First-principles data

Compound; Symmetry; Theory; Highest principal long-wave refractive index; Energy of the single oscillator that stands for its dispersion [eV]
scandium tungstate (Sc2W3O12); Pbcn, no. 60; r2SCAN with the gap of HSE06, with independent particles; 1.78; 9.3
SnGeO3; R-3; r2SCAN with the gap of HSE06, with independent particles; 2.13; 6.5
TiSn2O6; P42/mnm, no. 136; r2SCAN with the gap of HSE06, with independent particles; 2.15; 8.4